When FeCoO3 in R3c is calculated with PBE, the net spin moment is 0.00 Bohr magnetons per atom.
We ran r2SCAN on CeLaSi2 in Pmc21 and found that its net spin moment is 0.49 Bohr magnetons per atom.
When LiOH·2H2O in Fdd2 is calculated with r²SCAN+rVV10, the net spin moment is 0.00 Bohr magnetons per atom.
When PtBa2H2S in P-6m2 is calculated with r2SCAN, the net spin moment is 0.00 Bohr magnetons per atom.
When BiV15 in Pm-3m is calculated with PBEsol, the net spin moment is 0.00 Bohr magnetons per atom.
We ran r²SCAN+rVV10 on Ba3P2S8 in R-3m and found that its net spin moment is 0.00 Bohr magnetons per atom.
We ran PBEsol on LiRh2Pb in Fm-3m and found that its net spin moment is 0.00 Bohr magnetons per atom.
When PuSc2B2 in P-6m2 is calculated with PBE, the net spin moment is 0.00 Bohr magnetons per atom.
We ran r2SCAN on NaKO in Pnma and found that its net spin moment is 0.00 Bohr magnetons per atom.
We ran r²SCAN+rVV10 on PbGe4SiTe6 in P3m1 and found that its net spin moment is 0.00 Bohr magnetons per atom.
We ran r2SCAN on rhombohedral BiBa2SbO6 and found that its net spin moment is 0.00 Bohr magnetons per atom.
When TbRh2Pd2Cd3 in Pn-3m is calculated with r2SCAN (remark: 4f moments left out), the net spin moment is 0.00 Bohr magnetons per atom.
We ran r2SCAN on YIrP in P-6m2 and found that its net spin moment is 0.00 Bohr magnetons per atom.
When Ga2AgLiS4 in I-4 is calculated with PBE, the net spin moment is 0.00 Bohr magnetons per atom.
We ran HSE06 on beryllium silicon nitride in Pca21 and found that its net spin moment is 0.00 Bohr magnetons per atom.
We ran r²SCAN+D4 on GaN2H6Cl3 in C2/m and found that its net spin moment is 0.00 Bohr magnetons per atom.
We ran r2SCAN on Ga8Fe2Lu in I4/mmm and found that its net spin moment is 0.00 Bohr magnetons per atom.
When BeCr2O4 in Pnma is calculated with r2SCAN, the net spin moment is 0.00 Bohr magnetons per atom.
When RbHTeO3 in Pc is calculated with r2SCAN, the net spin moment is 0.00 Bohr magnetons per atom.
We ran r2SCAN on Pt3Sb in Pm-3m and found that its net spin moment is 0.00 Bohr magnetons per atom.
We ran LAK on LiCaP in P63/mmc and found that its net spin moment is 0.00 Bohr magnetons per atom.
When bismuth arsenate in I41/amd is calculated with r2SCAN, the net spin moment is 0.00 Bohr magnetons per atom.
We ran PBE on In6Rh7Er4 in Im-3m (remark: 4f moments left out) and found that its net spin moment is 0.00 Bohr magnetons per atom.
When FeAgCs2Br6 in R-3m is calculated with r²SCAN+rVV10, the net spin moment is 0.00 Bohr magnetons per atom.